Within rMS-RPBEl, CdI2-type SiS2 (P-3m1) (+4.5% shear strain between [0001] and [11-20]) (remark: doubtful) is found to have a m_h* (harmonic average over directions) of 0.539 m0. Within rVV10, C6H6N2O2Te (P-1) (-2% biaxial strain in the (001) plane) (remark: doubtful) is found to have a m_h* (harmonic average over directions) of 2.114 m0.